Compound; Symmetry; Functional; Result
orthorhombic InFe2Zr2; Cmmm; r²SCAN; "zirconium electric field gradient (Vzz) -2.80 ×10²¹ V/m²; EFG asymmetry parameter η at the Zr site 0.41; Zr quadrupolar coupling magnitude 11.9 MHz; highest zero-field quadrupole resonance frequency of the Zr nuclei 3.46 MHz; iron electric field gradient (Vzz) 6.31 ×10²¹ V/m²; EFG asymmetry parameter η at the Fe site 0.53"
La4Ir3Ga16; P4/mmm; r²SCAN; "lanthanum electric field gradient (Vzz) 3.51 ×10²¹ V/m²; EFG asymmetry parameter η at the La site 0.89; La quadrupolar coupling magnitude 17.5 MHz; highest zero-field quadrupole resonance frequency of the La nuclei 3.42 MHz"
tetragonal Mo2WNb; P4/mmm; r²SCAN; "molybdenum electric field gradient (Vzz) 0.34 ×10²¹ V/m²; EFG asymmetry parameter η at the Mo site 0.00; Mo quadrupolar coupling magnitude 0.182 MHz; highest zero-field quadrupole resonance frequency of the Mo nuclei 0.055 MHz"
orthorhombic Ni3Sc2Si5; Ibam; r²SCAN; "scandium electric field gradient (Vzz) 1.69 ×10²¹ V/m²; EFG asymmetry parameter η at the Sc site 0.96; Sc quadrupolar coupling magnitude 9.00 MHz; highest zero-field quadrupole resonance frequency of the Sc nuclei 1.74 MHz"